compound	space group	functional	result
Zn4Sn2SeTe5	P3m1	GGA-PBEsol	volume of the conventional unit cell 292.6 Å³; number of atoms in the cell 12
TmNiGe2	Cmcm	r²SCAN	volume of the conventional unit cell 273.6 Å³; number of atoms in the cell 16; volume per atom 17.10 Å³
SrSn(PO4)2	C2/c	r²SCAN	unit cell volume (Z = 4) 641.3 Å³
Li4CaYb2As2P2	Immm	r²SCAN	unit cell volume 399.1 Å³; number of formula units Z 2; volume per atom 18.14 Å³
CuSO4	C2/c	GGA-PBEsol	volume of the conventional unit cell 312.6 Å³; number of atoms in the cell 24; volume per atom 13.02 Å³
HgCTe	Pmma	r2SCAN+rVV10	unit cell volume 123.3 Å³; number of formula units Z 2
Mg4Se3S	R3m	HSEsol	unit cell volume (hexagonal axes, 24 atoms) 750.7 Å³
CsB3O5	P212121	r2SCAN0	conventional cell volume 486.0 Å³; number of formula units Z 4
TiNiSi-type TiPtGe	-	PET-OMAD-S (machine-learned potential)	cell volume 183.3 Å³; number of formula units Z 4
Tm3S4	I4/mmm	r2SCAN+rVV10	cell volume V 308.6 Å³; number of atoms in the cell 14; volume per atom 22.04 Å³
BaHfTi2O7	Imma	GGA-PBEsol	cell volume 533.1 Å³; number of formula units Z 4
Ga2NP	P3m1	PET-OMat-S (machine-learned potential)	volume of the unit cell (Z = 1) 64.49 Å³
LuSbO4	I41/a	GGA-PBEsol	volume of the unit cell (Z = 4) 287.2 Å³; volume per atom 11.97 Å³
Pb2SSe	R-3m	optB88-vdW	unit-cell volume (hexagonal axes) 351.4 Å³; number of formula units Z 3; volume per atom 29.28 Å³
Al5P4Sb	I-4	MACE-MPA-0 (machine-learned potential)	cell volume 444.1 Å³; number of formula units Z 2
Pb2NbZrO6	P4/mmm	SevenNet-l3i5 (machine-learned potential)	unit cell volume 144.7 Å³; number of atoms in the cell 10
CaAgGa3	I4mm	r²SCAN	cell volume V 199.2 Å³; number of atoms in the cell 10
Li2CaMgBr6	R3	r²SCAN	cell volume V (hexagonal axes, 30 atoms) 779.3 Å³
Sr3Pd	P6322	HSE	unit-cell volume 351.9 Å³; number of formula units Z 2
BiTaNF5	P21/m	r²SCAN	unit-cell volume 219.7 Å³; number of formula units Z 2
Mg3NF3	Pm-3m	r²SCAN	volume of the conventional unit cell 74.41 Å³; number of formula units Z 1
DyTi2InGa3	Fmm2	GGA-PBEsol	conventional cell volume (28 atoms) 509.0 Å³
corundum-type Mg4Ta2O9	P-3c1	HSE	volume of the unit cell (Z = 2) 322.8 Å³
AuZn5	F-43m	OFR2	unit cell volume 348.5 Å³; number of formula units Z 4; volume per atom 14.52 Å³
In4AlAs5	I-4	mBEEF	unit cell volume 545.7 Å³; number of atoms in the cell 20
La2Ni3ZnSb4	P-4m2	PET-OMat-S (machine-learned potential)	volume of the conventional unit cell (Z = 1) 212.2 Å³
CuGeSbTe	R3m	GGA-PBEsol	volume of the conventional unit cell (hexagonal axes, 12 atoms) 320.0 Å³
K4Cu2SbBi	Amm2	GGA-PBEsol	conventional cell volume 515.1 Å³; number of formula units Z 2; volume per atom 32.19 Å³
CsAcNb2O7	P4/mmm	r²SCAN	cell volume V (Z = 1) 176.2 Å³
Cs2SnI6	Fm-3m	r²SCAN	unit-cell volume 1660 Å³; number of atoms in the cell 36; volume per atom 46.10 Å³
TiSiO4	Cmmm	GGA-PBE	cell volume V (Z = 2) 112.3 Å³
V2Pt3Zn	P4/mmm	MACE-MPA-0 (machine-learned potential)	cell volume V (6 atoms) 85.98 Å³